Simulation summary

| crystal | space group | system | method | remark | result |
|---|---|---|---|---|---|
| F-43m InP(110) on F-43m CdTe(110) | - | - | r2SCAN+rVV10 with HSE06 band edges | - | valence offset (film less substrate) 0.107 eV; conduction offset (film less substrate) 0.197 eV |
| silver aluminum fluoride (AgAlF5) | Immm | - | r2SCAN | - | field gradient Vzz (Ag) 24.0 ×10²¹ V/m²; field gradient's asymmetry (Ag) 0.16; field gradient Vzz (Al) -0.96 ×10²¹ V/m²; field gradient's asymmetry (Al) 0.94; quadrupole coupling size (Al) 3.41 MHz; highest NQR line (Al) 0.910 MHz |
| ordered Mg0.5Hg0.5S0.75Te0.25 | Cmmm | - | r2SCAN | - | energy of formation -0.71 eV/atom |
| Zn2OF2 | Ibam | - | r2SCAN | has imaginary modes; without LO-TO splitting | top optical phonon 685 cm-1 |
| Ti2SiC MAX phase(20-21) surface | - | - | PBEsol | - | surface energy 2.29 J/m2 |
| ordered Ga0.2Al0.8Sb(110) surface | Imm2 | terminated by a half-occupied layer of Ga over Sb | r2SCAN+rVV10 | - | empty surface states below conduction bottom 0.59 eV; tensile surface stress averaged over directions 1.5 N/m |
| monolayer BiOBr on Sc(0001) | - | - | r2SCAN+rVV10 with HSE06 band edges | this method failed a lab check: a barrier's change between two contacts, against spectra | hole barrier 3.891 eV |
| HgNi2O4 | Fd-3m | - | r2SCAN | - | largest spin moment on one atom 1.050 μB |
| rubidium gold carbide (RbAuC2) | P4/mmm | - | rMGGAC | - | calculated smallest direct gap 2.522 eV |
| Pnma SrCaSn(100)/R-3c ScBO3(10-11) interface | - | - | r2SCAN+rVV10 | - | work of separation 1.07 J/m²; shortest distance across 2.30 Å; interface dipole -0.200 eV |
| SrLaAsTe | R3m | electrons as charge carriers | r2SCAN+SOC | The undoped crystal's own electrons and holes change the coefficient by 10 μV/K or more up to 10¹⁸ per cm³ at 900 K, and the second set's often at heavier doping and lower temperature too. Those values hang on the gap, and on giving electrons and holes the same relaxation time. r2SCAN usually makes a gap too narrow. HSE06 gives these bands a gap of 1.12 eV | highest power factor over relaxation time (300 K) 11 ×10¹⁰ W/(m K² s); highest power factor over relaxation time (600 K) 30 ×10¹⁰ W/(m K² s); highest power factor over relaxation time (900 K) 53 ×10¹⁰ W/(m K² s) |
| rubidium strontium neptunium sulfide (Rb3Sr2NpS6) | C2/m | - | r2SCAN+rVV10 | - | sizes of spin moments (with spin-orbit coupling, Np) 2.20 μB |
| nickel hafnium telluride (NiHf8Te6) | Pmmn | - | HSE06 | - | sizes of the largest moments within atomic spheres (Ni) 0.12 μB |
| As2P | P1 | - | r2SCAN | - | mean Bader basin volume (As) 23.5 Å³; mean Bader basin volume (P) 22.8 Å³ |
| barium gold arsenide (Ba2AuAs) | Fm-3m | - | HSE06 | - | calculated band gap 0.92 eV |
| double perovskite Ca2ScNbO6 | - | - | r2SCAN | - | mean Bader basin volume (Ca) 11.6 Å³; mean Bader basin volume (Sc) 8.2 Å³; mean Bader basin volume (Nb) 8.8 Å³; mean Bader basin volume (O) 13.6 Å³ |
| intermetallic Sr2Ag4In3 | Cmce | - | r2SCAN | - | permittivity at 633 nm (ε1) -15; permittivity at 633 nm (ε2) 13 |
| HfAsN | P4/nmm | - | PBEsol | - | lowest optical phonon at the zone centre (negative if imaginary) -158.6 cm⁻¹ |
| sodium gold sulfide (Na3AuS2) | R-3c | - | r2SCAN | - | electronic permittivity 4.00; ionic permittivity 3.26; refractive index 2.00; birefringence 0.392; reflectance below the gap 0.111; electronic polarisability 16.6 Å³ per formula unit |
| CoMoSeO6 | P21212 | - | r2SCAN+U+rVV10 and HSE06 | has imaginary modes | electronic permittivity 4.40; refractive index 2.10; birefringence 0.267; reflectance below the gap 0.126; electronic polarisability 13.9 Å³ per formula unit; highest polar longitudinal frequency 1008 cm-1 |
| Cs2SiTeS2 | C2/m | - | r2SCAN+SOC | - | valence spin splitting 0.00 meV; valence spin splitting coefficient α 0.00 eV Å; conduction spin splitting 0.00 meV; conduction spin splitting coefficient α 0.00 eV Å |
| cobalt silicide (Co4Si) | I4/m | - | r2SCAN | - | bulk modulus 180 GPa |
| P63/mmc MgMoN2(10-10)/I-42d CuGaSe2(103) interface, lattice match 2 | - | - | r2SCAN+rVV10 | - | work of separation 1.48 J/m²; shortest distance across 2.08 Å; interface dipole -1.34 eV |
| cesium titanium bromide (CsTiBr3) | C2/m | - | r2SCAN+U+rVV10 | - | net moment 0.00 μB/atom |
| Co2Pd2O7 | Fd-3m | at 600 K | r2SCAN+U | - | frequency below which heat is carried (50%) 85 cm-1; frequency below which heat is carried (90%) 281 cm-1 |
| radium tungsten sulfide (RaWS4) | I41/acd | - | r2SCAN | - | volume 33.7 Å³/atom |
| intermetallic Zr2CuAg | P4mm | - | r2SCAN | - | unscreened plasma energy of free electrons 4.60 eV; least unscreened plasma energy over polarisations 4.26 eV; lowest plasmon 13.84 eV; sunlight absorbed by an opaque piece 43 %; daylight through a 10 nm film 16 %; width of hyperbolic range 0.00 eV |
| cesium dysprosium cadmium telluride (CsDyCdTe3) | Cmcm | - | r2SCAN+rVV10 | - | volume 36.8 Å³/atom |
| calcium palladium fluoride (CaPd2F6) | C2/c | p-type conduction | HSE06+SOC | - | highest power factor over relaxation time (300 K) 10 ×10¹⁰ W/(m K² s); highest power factor over relaxation time (600 K) 19 ×10¹⁰ W/(m K² s); highest power factor over relaxation time (900 K) 25 ×10¹⁰ W/(m K² s) |
| hexagonal MnPtGa | P63/mmc | - | r2SCAN | - | quadrupole coupling size (Ga) 41.2 MHz; highest NQR line (Ga) 20.6 MHz |
| intermetallic Co3Rh5 | P4/mmm | - | HSE06 | doubtful: it includes the strain energy of another functional's geometry | energy of formation -0.13 eV/atom |
| Ga3B2P5 | Imm2 | - | HSE06 | - | calculated band gap 1.14 eV |